DFT results

Calculations on GdInI [P-3m1] with r2SCAN+rVV10 yield a unit cell volume (6 atoms) of 199.7 Å³ and a volume per atom of 33.28 Å³.
With PBE, we obtain for GeTiO4 [P21] a volume of the unit cell of 257.9 Å³ and a number of atoms in the cell of 12.
Calculations on Ga3GeCN3 [Pm] with r²SCAN yield a unit cell volume of 92.17 Å³ and a number of formula units Z of 1.
Calculations on MgAu5P [P4/mmm] with PBEsol yield a unit cell volume (Z = 1) of 121.2 Å³.